First-principles data

| formula | symmetry | theory | remark | net moment per formula unit [μB] |
|---|---|---|---|---|
| manganese monotelluride | P21/m, #11 | r²SCAN+rVV10 | - | 0.00 |
| CoMnO3 | R3, #146 | DFT-PBEsol | doubtful: a reported test of magnetic order or of stability may not show what is said of it; another spin order may be lower | 2.0 |
| tau-manganese aluminum | P4/mmm, #123 | DFT-PBE | other calculations of this phase find no net moment | 2.33 |
| RbCaAu2As2 | P-6m2, #187 | DFT-r2SCAN | - | 0.00 |
| VFe3Se4 | P-43m, #215 | DFT-r2SCAN | doubtful; another spin order may be lower | 9.00 |
| Ag2SiS3 | Cmc21 | DFT-r2SCAN | - | 0.00 |
| Na2HgHfF8 | P222 | DFT-r2SCAN | - | 0.00 |
| B20-type manganese monogermanide | - | HISS | other calculations of this phase find no net moment | 3.92 |
| MnSn3Se4 | Cmmm, #65 | r²SCAN+rVV10 | - | 0.00 |
| CuMg3AlS5 | R3m, #160 | DFT-r2SCAN | - | 0.00 |
| K2IrCl4F2 | I4/mmm | DFT-r2SCAN | - | 0.00 |
| CsMnIO6 | P312 | DFT-r2SCAN | - | 0.00 |
| Ba2NiNbO6 | Fm-3m, #225 | r²SCAN+U | - | 1.0 |
| Cu2FeSiSe4 | I-42m, #121 | DFT-r2SCAN | - | 0.00 |
| CaAu6Si2 | P4/mmm, #123 | DFT-r2SCAN | - | 0.00 |
| niobium triselenide | P21/m, #11 | r²SCAN+D4 | - | 0.00 |
| TiV3O8 | P2/m, #10 | DFT-PBEsol | another spin order may be lower | 3.00 |
| CsRuBr6 | F-43m | DFT-r2SCAN | - | 0.00 |
| PbSbF9 | C2/c, #15 | DFT-r2SCAN | - | 0.00 |
| Co3Ni3PdZn | P4mm, #99 | DFT-PBEsol | another spin order may be lower | 6.93 |
| Cu2AlBS4 | Pc, #7 | DFT-r2SCAN | - | 0.00 |
| NdMgZn2 | Fm-3m, #225 | DFT-PBE | 4f moments left out | 0.00 |
| beta-hafnium nitride iodide | - | r²SCAN+rVV10 | - | 0.00 |
| MoPtS2Te2 | P3m1 | r²SCAN+SOC | another spin order may be lower | 2.33 |